First-principles data

r2SCAN gives Lu<sub>4</sub>Zr<sub>3</sub>O<sub>12</sub> (#2) a lattice thermal conductivity along a at 300 K by the Boltzmann equation in r2SCAN of 4.68 W/(m K), a lattice thermal conductivity along b at 300 K by the Boltzmann equation in r2SCAN of 5.43 W/(m K), a lattice thermal conductivity along c at 300 K by the Boltzmann equation in r2SCAN of 4.35 W/(m K), a free path beyond which half of the heat is carried at 300 K by the Boltzmann equation in r2SCAN of 53.6 nm, a mean lattice thermal conductivity with one isotope of each element at 300 K by the Boltzmann equation in r2SCAN of 4.92 W/(m K) and a share of the heat-carrying phonons' scattering that is by four-phonon collisions at 300 K by the Boltzmann equation in r2SCAN of 7.7 %.

When B6P (R-3m) is measured, the thermal conductivity is 0.38 W/(cm K) (polycrystal, 298 K, impure oligocrystalline sample). r2SCAN predicts that B6P (R-3m) has a lattice thermal conductivity along a at 300 K by the Boltzmann equation in r2SCAN of 209.30 W/(m K), a lattice thermal conductivity along b at 300 K by the Boltzmann equation in r2SCAN of 209.30 W/(m K), a lattice thermal conductivity along c at 300 K by the Boltzmann equation in r2SCAN of 188.66 W/(m K), a free path beyond which half of the heat is carried at 300 K by the Boltzmann equation in r2SCAN of 525.5 nm, a mean lattice thermal conductivity with one isotope of each element at 300 K by the Boltzmann equation in r2SCAN of 227.45 W/(m K) and a share of the heat-carrying phonons' scattering that is by four-phonon collisions at 300 K by the Boltzmann equation in r2SCAN of 0.9 %.

r²SCAN+D4 predicts that silicon monoselenide (#36) has a lattice thermal conductivity along a at 300 K by the Boltzmann equation in r2SCAN of 15.09 W/(m K), a lattice thermal conductivity along b at 300 K by the Boltzmann equation in r2SCAN of 1.14 W/(m K), a lattice thermal conductivity along c at 300 K by the Boltzmann equation in r2SCAN of 13.92 W/(m K), a share of the heat-carrying phonons' scattering that is by four-phonon collisions at 300 K by the Boltzmann equation in r2SCAN of 16.5 %, a free path beyond which half of the heat is carried at 300 K by the Boltzmann equation in r2SCAN of 21.9 nm and a mean lattice thermal conductivity with one isotope of each element at 300 K by the Boltzmann equation in r2SCAN of 10.41 W/(m K).

r2SCAN predicts that Lu<sub>2</sub>CdO<sub>4</sub> (#227) has a lattice thermal conductivity along a at 300 K by the Boltzmann equation in r2SCAN of 12.14 W/(m K), a lattice thermal conductivity along b at 300 K by the Boltzmann equation in r2SCAN of 12.14 W/(m K), a lattice thermal conductivity along c at 300 K by the Boltzmann equation in r2SCAN of 12.14 W/(m K), a free path beyond which half of the heat is carried at 300 K by the Boltzmann equation in r2SCAN of 138.3 nm, a mean lattice thermal conductivity with one isotope of each element at 300 K by the Boltzmann equation in r2SCAN of 12.21 W/(m K) and a share of the heat-carrying phonons' scattering that is by four-phonon collisions at 300 K by the Boltzmann equation in r2SCAN of 5.0 %.

Experiment gives Ba3ZnTa2O9 (P-3m1) a thermal conductivity of 3.9 W/(m K) (complex perovskite, ceramic). r2SCAN predicts that BZT (barium zinc tantalum oxide) has a lattice thermal conductivity along a at 300 K by the Boltzmann equation in r2SCAN of 5.03 W/(m K), a lattice thermal conductivity along b at 300 K by the Boltzmann equation in r2SCAN of 5.03 W/(m K), a lattice thermal conductivity along c at 300 K by the Boltzmann equation in r2SCAN of 4.16 W/(m K), a free path beyond which half of the heat is carried at 300 K by the Boltzmann equation in r2SCAN of 10.2 nm, a mean lattice thermal conductivity with one isotope of each element at 300 K by the Boltzmann equation in r2SCAN of 4.77 W/(m K) and a share of the heat-carrying phonons' scattering that is by four-phonon collisions at 300 K by the Boltzmann equation in r2SCAN of 8.4 %.

r2SCAN gives Cd<sub>2</sub>As<sub>3</sub>I (#15) a lattice thermal conductivity along a at 300 K by the Boltzmann equation in r2SCAN of 1.60 W/(m K), a lattice thermal conductivity along b at 300 K by the Boltzmann equation in r2SCAN of 1.47 W/(m K), a lattice thermal conductivity along c at 300 K by the Boltzmann equation in r2SCAN of 1.54 W/(m K), a free path beyond which half of the heat is carried at 300 K by the Boltzmann equation in r2SCAN of 57.0 nm, a mean lattice thermal conductivity with one isotope of each element at 300 K by the Boltzmann equation in r2SCAN of 1.51 W/(m K) and a share of the heat-carrying phonons' scattering that is by four-phonon collisions at 300 K by the Boltzmann equation in r2SCAN of 16.2 %.

r2SCAN gives pyroxene-type BiGaO<sub>3</sub> a lattice thermal conductivity along a at 300 K by the Boltzmann equation in r2SCAN of 4.02 W/(m K), a lattice thermal conductivity along b at 300 K by the Boltzmann equation in r2SCAN of 3.14 W/(m K), a lattice thermal conductivity along c at 300 K by the Boltzmann equation in r2SCAN of 1.89 W/(m K), a free path beyond which half of the heat is carried at 300 K by the Boltzmann equation in r2SCAN of 14.3 nm, a mean lattice thermal conductivity with one isotope of each element at 300 K by the Boltzmann equation in r2SCAN of 3.03 W/(m K) and a share of the heat-carrying phonons' scattering that is by four-phonon collisions at 300 K by the Boltzmann equation in r2SCAN of 11.5 %.

r2SCAN predicts that Na2Ca2TeO6 (C2/m) has a lattice thermal conductivity along a at 300 K by the Boltzmann equation in r2SCAN of 6.80 W/(m K), a lattice thermal conductivity along b at 300 K by the Boltzmann equation in r2SCAN of 5.85 W/(m K), a lattice thermal conductivity along c at 300 K by the Boltzmann equation in r2SCAN of 3.69 W/(m K), a free path beyond which half of the heat is carried at 300 K by the Boltzmann equation in r2SCAN of 42.5 nm, a mean lattice thermal conductivity with one isotope of each element at 300 K by the Boltzmann equation in r2SCAN of 5.22 W/(m K) and a share of the heat-carrying phonons' scattering that is by four-phonon collisions at 300 K by the Boltzmann equation in r2SCAN of 9.4 %.

r2SCAN predicts that Cu3In2GaTe6 (C2) has a lattice thermal conductivity along a at 300 K by the Boltzmann equation in r2SCAN of 6.41 W/(m K), a lattice thermal conductivity along b at 300 K by the Boltzmann equation in r2SCAN of 6.39 W/(m K), a lattice thermal conductivity along c at 300 K by the Boltzmann equation in r2SCAN of 6.88 W/(m K), a free path beyond which half of the heat is carried at 300 K by the Boltzmann equation in r2SCAN of 170.3 nm, a mean lattice thermal conductivity with one isotope of each element at 300 K by the Boltzmann equation in r2SCAN of 6.64 W/(m K) and a share of the heat-carrying phonons' scattering that is by four-phonon collisions at 300 K by the Boltzmann equation in r2SCAN of 14.6 %.

r2SCAN gives K<sub>2</sub>MgTe<sub>2</sub> (#72) a lattice thermal conductivity along a at 300 K by the Boltzmann equation in r2SCAN of 0.74 W/(m K), a lattice thermal conductivity along b at 300 K by the Boltzmann equation in r2SCAN of 0.54 W/(m K), a lattice thermal conductivity along c at 300 K by the Boltzmann equation in r2SCAN of 1.15 W/(m K), a free path beyond which half of the heat is carried at 300 K by the Boltzmann equation in r2SCAN of 14.0 nm, a mean lattice thermal conductivity with one isotope of each element at 300 K by the Boltzmann equation in r2SCAN of 0.83 W/(m K) and a share of the heat-carrying phonons' scattering that is by four-phonon collisions at 300 K by the Boltzmann equation in r2SCAN of 16.1 %.

r2SCAN predicts that strontium lutetium oxide (#63) has a lattice thermal conductivity along a at 300 K by the Boltzmann equation in r2SCAN of 12.42 W/(m K), a lattice thermal conductivity along b at 300 K by the Boltzmann equation in r2SCAN of 7.98 W/(m K), a lattice thermal conductivity along c at 300 K by the Boltzmann equation in r2SCAN of 6.34 W/(m K), a free path beyond which half of the heat is carried at 300 K by the Boltzmann equation in r2SCAN of 27.5 nm, a mean lattice thermal conductivity with one isotope of each element at 300 K by the Boltzmann equation in r2SCAN of 8.93 W/(m K) and a share of the heat-carrying phonons' scattering that is by four-phonon collisions at 300 K by the Boltzmann equation in r2SCAN of 7.4 %.

r2SCAN gives LiInSnO<sub>4</sub> (#74) a lattice thermal conductivity along a at 300 K by the Boltzmann equation in r2SCAN of 10.83 W/(m K), a lattice thermal conductivity along b at 300 K by the Boltzmann equation in r2SCAN of 7.67 W/(m K), a lattice thermal conductivity along c at 300 K by the Boltzmann equation in r2SCAN of 8.80 W/(m K), a free path beyond which half of the heat is carried at 300 K by the Boltzmann equation in r2SCAN of 35.8 nm, a mean lattice thermal conductivity with one isotope of each element at 300 K by the Boltzmann equation in r2SCAN of 9.23 W/(m K) and a share of the heat-carrying phonons' scattering that is by four-phonon collisions at 300 K by the Boltzmann equation in r2SCAN of 6.3 %.

r²SCAN+rVV10 predicts that MgCd<sub>2</sub>Se<sub>3</sub> (#44) has a lattice thermal conductivity along a at 300 K by the Boltzmann equation in r2SCAN of 5.64 W/(m K), a lattice thermal conductivity along b at 300 K by the Boltzmann equation in r2SCAN of 4.18 W/(m K), a lattice thermal conductivity along c at 300 K by the Boltzmann equation in r2SCAN of 4.99 W/(m K), a free path beyond which half of the heat is carried at 300 K by the Boltzmann equation in r2SCAN of 120.2 nm, a mean lattice thermal conductivity with one isotope of each element at 300 K by the Boltzmann equation in r2SCAN of 5.03 W/(m K) and a share of the heat-carrying phonons' scattering that is by four-phonon collisions in r2SCAN with dispersion forces at 300 K of 21.2 %.

r2SCAN gives CuAl<sub>5</sub>Se<sub>8</sub> (#216) a lattice thermal conductivity along a at 300 K by the Boltzmann equation in r2SCAN of 5.62 W/(m K), a lattice thermal conductivity along b at 300 K by the Boltzmann equation in r2SCAN of 5.62 W/(m K), a lattice thermal conductivity along c at 300 K by the Boltzmann equation in r2SCAN of 5.62 W/(m K), a free path beyond which half of the heat is carried at 300 K by the Boltzmann equation in r2SCAN of 78.6 nm, a mean lattice thermal conductivity with one isotope of each element at 300 K by the Boltzmann equation in r2SCAN of 5.69 W/(m K) and a share of the heat-carrying phonons' scattering that is by four-phonon collisions at 300 K by the Boltzmann equation in r2SCAN of 5.7 %.

r²SCAN+rVV10 gives Zn<sub>2</sub>TeSe (#160) a lattice thermal conductivity along a at 300 K by the Boltzmann equation in r2SCAN of 12.27 W/(m K), a lattice thermal conductivity along b at 300 K by the Boltzmann equation in r2SCAN of 12.27 W/(m K), a lattice thermal conductivity along c at 300 K by the Boltzmann equation in r2SCAN of 11.51 W/(m K), a free path beyond which half of the heat is carried at 300 K by the Boltzmann equation in r2SCAN of 99.3 nm, a mean lattice thermal conductivity with one isotope of each element at 300 K by the Boltzmann equation in r2SCAN of 12.54 W/(m K) and a share of the heat-carrying phonons' scattering that is by four-phonon collisions at 300 K by the Boltzmann equation in r2SCAN of 18.0 %.

r2SCAN gives LaCuAsO (#129) (remark: without scattering by electrons; metallic, and in good metals electrons carry most of the heat; the lattice part leaves out scattering by electrons, so may be too high) a lattice thermal conductivity along a at 300 K by the Boltzmann equation in r2SCAN of 5.09 W/(m K), a lattice thermal conductivity along b at 300 K by the Boltzmann equation in r2SCAN of 5.09 W/(m K), a lattice thermal conductivity along c at 300 K by the Boltzmann equation in r2SCAN of 1.37 W/(m K), a mean lattice thermal conductivity with one isotope of each element at 300 K by the Boltzmann equation in r2SCAN of 3.86 W/(m K) and a lattice thermal conductivity in its best direction at 300 K by the Boltzmann equation in r2SCAN of 5.09 W/(m K).

r2SCAN predicts that hexagonal perovskite Ba<sub>5</sub>Ta<sub>4</sub>O<sub>15</sub> has a lattice thermal conductivity along a at 300 K by the Boltzmann equation in r2SCAN of 3.80 W/(m K), a lattice thermal conductivity along b at 300 K by the Boltzmann equation in r2SCAN of 3.80 W/(m K), a lattice thermal conductivity along c at 300 K by the Boltzmann equation in r2SCAN of 2.34 W/(m K), a free path beyond which half of the heat is carried at 300 K by the Boltzmann equation in r2SCAN of 12.8 nm, a mean lattice thermal conductivity with one isotope of each element at 300 K by the Boltzmann equation in r2SCAN of 3.32 W/(m K) and a share of the heat-carrying phonons' scattering that is by four-phonon collisions at 300 K by the Boltzmann equation in r2SCAN of 9.5 %.

r2SCAN predicts that alpha-strontium metasilicate has a lattice thermal conductivity along a at 300 K by the Boltzmann equation in r2SCAN of 2.66 W/(m K), a lattice thermal conductivity along b at 300 K by the Boltzmann equation in r2SCAN of 2.66 W/(m K), a lattice thermal conductivity along c at 300 K by the Boltzmann equation in r2SCAN of 3.39 W/(m K), a free path beyond which half of the heat is carried at 300 K by the Boltzmann equation in r2SCAN of 31.9 nm, a mean lattice thermal conductivity with one isotope of each element at 300 K by the Boltzmann equation in r2SCAN of 3.00 W/(m K) and a share of the heat-carrying phonons' scattering that is by four-phonon collisions at 300 K by the Boltzmann equation in r2SCAN of 7.6 %.

r2SCAN gives Ca<sub>6</sub>SiO<sub>8</sub> (#225) a lattice thermal conductivity along a at 300 K by the Boltzmann equation in r2SCAN of 7.65 W/(m K), a lattice thermal conductivity along b at 300 K by the Boltzmann equation in r2SCAN of 7.65 W/(m K), a lattice thermal conductivity along c at 300 K by the Boltzmann equation in r2SCAN of 7.65 W/(m K), a free path beyond which half of the heat is carried at 300 K by the Boltzmann equation in r2SCAN of 47.0 nm, a mean lattice thermal conductivity with one isotope of each element at 300 K by the Boltzmann equation in r2SCAN of 7.76 W/(m K) and a share of the heat-carrying phonons' scattering that is by four-phonon collisions at 300 K by the Boltzmann equation in r2SCAN of 3.8 %.

r²SCAN+rVV10 predicts that MgCdSe<sub>2</sub> (#115) has a lattice thermal conductivity along a at 300 K by the Boltzmann equation in r2SCAN of 7.22 W/(m K), a lattice thermal conductivity along b at 300 K by the Boltzmann equation in r2SCAN of 7.22 W/(m K), a lattice thermal conductivity along c at 300 K by the Boltzmann equation in r2SCAN of 6.01 W/(m K), a free path beyond which half of the heat is carried at 300 K by the Boltzmann equation in r2SCAN of 71.8 nm, a mean lattice thermal conductivity with one isotope of each element at 300 K by the Boltzmann equation in r2SCAN of 7.03 W/(m K) and a share of the heat-carrying phonons' scattering that is by four-phonon collisions at 300 K by the Boltzmann equation in r2SCAN of 21.5 %.

r²SCAN+rVV10 gives In<sub>2</sub>TeSe<sub>2</sub> (#109) a lattice thermal conductivity along a at 300 K by the Boltzmann equation in r2SCAN of 1.23 W/(m K), a lattice thermal conductivity along b at 300 K by the Boltzmann equation in r2SCAN of 1.23 W/(m K), a lattice thermal conductivity along c at 300 K by the Boltzmann equation in r2SCAN of 1.20 W/(m K), a free path beyond which half of the heat is carried at 300 K by the Boltzmann equation in r2SCAN of 43.2 nm, a mean lattice thermal conductivity with one isotope of each element at 300 K by the Boltzmann equation in r2SCAN of 1.23 W/(m K) and a share of the heat-carrying phonons' scattering that is by four-phonon collisions at 300 K by the Boltzmann equation in r2SCAN of 23.7 %.

r2SCAN predicts that MgHg<sub>2</sub>Te<sub>3</sub> (#9) has a lattice thermal conductivity along a at 300 K by the Boltzmann equation in r2SCAN of 0.58 W/(m K), a lattice thermal conductivity along b at 300 K by the Boltzmann equation in r2SCAN of 0.46 W/(m K), a lattice thermal conductivity along c at 300 K by the Boltzmann equation in r2SCAN of 0.62 W/(m K), a free path beyond which half of the heat is carried at 300 K by the Boltzmann equation in r2SCAN of 46.4 nm, a mean lattice thermal conductivity with one isotope of each element at 300 K by the Boltzmann equation in r2SCAN of 0.55 W/(m K) and a share of the heat-carrying phonons' scattering that is by four-phonon collisions at 300 K by the Boltzmann equation in r2SCAN of 30.7 %.

r²SCAN+rVV10 predicts that half-Heusler TiPtGe (F-43m) has a lattice thermal conductivity along a at 300 K by the Boltzmann equation in r2SCAN of 28.88 W/(m K), a lattice thermal conductivity along b at 300 K by the Boltzmann equation in r2SCAN of 28.88 W/(m K), a lattice thermal conductivity along c at 300 K by the Boltzmann equation in r2SCAN of 28.88 W/(m K), a free path beyond which half of the heat is carried at 300 K by the Boltzmann equation in r2SCAN of 181.9 nm, a mean lattice thermal conductivity with one isotope of each element at 300 K by the Boltzmann equation in r2SCAN of 29.84 W/(m K) and a share of the heat-carrying phonons' scattering that is by four-phonon collisions at 300 K by the Boltzmann equation in r2SCAN of 2.9 %.

r2SCAN gives V<sub>2</sub>OF<sub>5</sub> (#1) (remark: without scattering by spins) a lattice thermal conductivity along a at 300 K by the Boltzmann equation in r2SCAN of 5.42 W/(m K), a lattice thermal conductivity along b at 300 K by the Boltzmann equation in r2SCAN of 5.75 W/(m K), a lattice thermal conductivity along c at 300 K by the Boltzmann equation in r2SCAN of 7.10 W/(m K), a mean lattice thermal conductivity with one isotope of each element at 300 K by the Boltzmann equation in r2SCAN of 6.37 W/(m K) and a lattice thermal conductivity in its best direction at 300 K by the Boltzmann equation in r2SCAN of 7.93 W/(m K).

r2SCAN gives CuZn<sub>3</sub>InS<sub>5</sub> (#1) a lattice thermal conductivity along a at 300 K by the Boltzmann equation in r2SCAN of 12.93 W/(m K), a lattice thermal conductivity along b at 300 K by the Boltzmann equation in r2SCAN of 11.72 W/(m K), a lattice thermal conductivity along c at 300 K by the Boltzmann equation in r2SCAN of 11.21 W/(m K), a free path beyond which half of the heat is carried at 300 K by the Boltzmann equation in r2SCAN of 274.6 nm, a mean lattice thermal conductivity with one isotope of each element at 300 K by the Boltzmann equation in r2SCAN of 12.08 W/(m K) and a share of the heat-carrying phonons' scattering that is by four-phonon collisions at 300 K by the Boltzmann equation in r2SCAN of 15.7 %.

r2SCAN gives Cd<sub>3</sub>ZnS<sub>4</sub> (#215) a lattice thermal conductivity along a at 300 K by the Boltzmann equation in r2SCAN of 10.59 W/(m K), a lattice thermal conductivity along b at 300 K by the Boltzmann equation in r2SCAN of 10.59 W/(m K), a lattice thermal conductivity along c at 300 K by the Boltzmann equation in r2SCAN of 10.59 W/(m K), a free path beyond which half of the heat is carried at 300 K by the Boltzmann equation in r2SCAN of 140.3 nm, a mean lattice thermal conductivity with one isotope of each element at 300 K by the Boltzmann equation in r2SCAN of 11.10 W/(m K) and a share of the heat-carrying phonons' scattering that is by four-phonon collisions in r2SCAN at 300 K of 27.8 %.